First-principles data

Calculations on Ba3Mn2Sc2Si2O5 (space group I4/mmm) (double counting: following, bands: r2scan, kelvin: 600) with r2SCAN+DMFT at 600 K yield a smaller of the magnetic-ion shares of the valence and conduction band edge states in DMFT, taken as 0 when no gap exists or a wide band sets it of 0.00 %. With DFT-r2SCAN, we obtain for As1 Ca2 O12 W2 Y1 (space group I41/a) an average longitudinal optical (LO) phonon energy of 51 meV. Calculations on Cu3Sc2(SeO3)6 (space group P21/c) with DFT-HSE06 yield a maximum magnitude of the atomic-sphere moment μ(Cu) of 0.77 μ_B. Calculations on Cu1 Sb4 Y2 (space group P-4m2) with r2SCAN+rVV10 yield a formation energy per atom of -0.80 eV atom⁻¹. With DFT-r2SCAN, we obtain for Nb3Pt2N (space group P4132) an unscreened Drude plasma frequency ħω_p of 2.26 eV, a first (lowest) plasmon energy of 13.23 eV, a percentage of solar radiation absorbed by an opaque slab of 38 %, a T_vis of a 10 nm film of 17 % and an average interband ε₂ between 800 and 2500 nm of 62. Calculations on Ge1 N4 Sc2 Zn1 (space group Pm) with DFT-PBEsol (remark: doubtful) yield a static dielectric constant ε_0 of 13.8. With r2SCAN+SOC, we obtain for HfRe (space group Pm-3m) an electronic DOS in a window of about ±0.2 eV centered on the Fermi energy of 0.711 states/eV per atom, an average v_F of 6.668 10⁵ m/s, a Drude plasma energy ħω_p averaged over directions of 7.412 eV and a product of resistivity and electron mean free path, averaged over directions of 7.174 10⁻¹⁶ Ω m². Calculations on ScAl3(BO3)4 (space group R32) with r2SCAN+rVV10 yield a calculated minimum direct band gap of 4.43 eV. With DFT-r2SCAN, we obtain for Hf1 Sn1 Ti2 (space group Cmcm) an average Hf Bader charge of 1.21 e, an average Ti Bader charge of 0.43 e and an average Sn Bader charge of -1.93 e. Calculations on the (10-13) surface plane of Ce1 Li2 N2 (space group P-3m1) with DFT-r2SCAN yield a γ_surf of 0.91 J m-2. With DFT-r2SCAN, we obtain for Ag2 In3 Sr3 (space group Cmcm) a width of the hyperbolic frequency range of 0.00 eV and an average interband ε₂ between 800 and 2500 nm of 36. With DFT-r2SCAN, we obtain for Bi1 Cu1 La2 S5 (space group Pnma) a DOS effective mass m_d* of the conduction band of 2.7 m_0, a N_c at 300 K of 1.1e+20 per cm³, an E_CB2 − E_CB1 of 0.00 eV, a m_h* of 2.7 m_0, a hole DOS mass m_dh of 1.9 m_0 and a valence-band effective DOS at 300 K of 6.4e+19 per cm³. Calculations on As7 Bi1 In8 (space group F-43m) with Boltzmann equation in r2SCAN (remark: without scattering by electrons; metallic, and in good metals electrons carry most of the heat; the lattice part leaves out scattering by electrons, so may be too high) yield a κ_L,max/κ_L,min at 300 K (r2SCAN, BTE) of 1.00, a lowest principal lattice thermal conductivity at 300 K from the phonon Boltzmann equation with r2SCAN force constants of 8.74 W m-1 K-1 and a directionally averaged lattice thermal conductivity κ_L at 300 K from the r2SCAN phonon BTE of 8.74 W m-1 K-1. With PBEsol+SOC, we obtain for C1 Hf3 Sn1 (space group Pm-3m) a calculated bandgap of 0.00 eV. With DFT-r2SCAN, we obtain for Y2Fe3Ge5 (space group Ibam) a formation energy per atom of -0.40 eV atom⁻¹. Calculations on Co1 Ga1 Rh1 Zr1 (space group F-43m) with DFT-r2SCAN yield an ε″ (interband, 0.5 eV) of 40, an ε″ (interband, 0.75 eV) of 24, an ε″ (interband, 1 eV) of 18, an ε″ (interband, 1.25 eV) of 17, an ε″ (interband, 1.5 eV) of 16 and an ε″ (interband, 2 eV) of 15. Calculations on C3 Cr2 Nb2 (space group P4/mmm) with DFT-r2SCAN yield a crystallographic density D_x of 6.69 g/cm^3, an E_hull (compound itself excluded from the hull) of 173 meV/atom, a cohesive energy of the solid of 6.30 eV atom⁻¹ and a D(E_F) of 0.25 per eV per atom. With r2SCAN with HSE06's shift, we obtain for amorphous Hf81Si10Zr9 oxide (remark: a learned potential made the glass) a calculated Tauc optical gap of 5.453 eV and a n (λ = 633 nm) of 2.062. With r2SCAN+U, we obtain for Br6 Hg2 Tl1 U1 (space group Fm-3m) a formation energy per atom of -0.97 eV atom⁻¹. With r2SCAN with HSE06 band edges, we obtain for a vacant vanadium site in K3 O3 S1 V1 (space group P21/m) (in the growth environment that most promotes this defect) (remark: further charges may be stable) an energy of defect formation with the Fermi level at the gap centre of 0.92 eV. Calculations on As2Te2O9 (space group Cc) with r2SCAN shifted to the HSE06 gap yield a RI at 589 nm (27° from the c axis) of 1.98, an index of refraction for b-polarized light (589 nm) of 2.01 and a refractive index at 589 nm in a direction 13° from the a axis of 2.09. With DFT-HSE06, we obtain for Au1 Ca2 Fe1 N1 (space group P4/mmm) a calculated bandgap of 0.00 eV. With r2SCAN + spin-orbit coupling, we obtain for hole carriers in Ba5 O2 Sb2 (space group P4/mmm) (remark: The undoped crystal's own electrons and holes change the coefficient by 10 μV/K or more up to 10¹⁸ per cm³ at 600 K and up to 10¹⁹ at 900 K, and the second set's often at heavier doping and lower temperature too. Those values hang on the gap, and on giving electrons and holes the same relaxation time. r2SCAN usually makes a gap too narrow. HSE06 gives these bands a gap of 0.68 eV) a maximum PF/τ at 300 K with a Seebeck coefficient of at least 100 μV/K in magnitude of 2.5 ×10¹⁰ W/(m K² s). Calculations on Gd2CI2 (space group P-3m1) with r2SCAN+rVV10 yield a per-atom electron population of the occupied Gd(5d) states of 1.9, a per-atom electron population of the occupied Gd(4f) states of 7.1, a normalized first moment of the occupied Gd 4f projected density of states about the VBM of -4.28 eV, a per-atom electron population of the occupied C(2p) states of 3.4, a normalized first moment of the occupied C 2p projected density of states about the VBM of -0.70 eV and a per-atom electron population of the occupied I(5p) states of 5.2.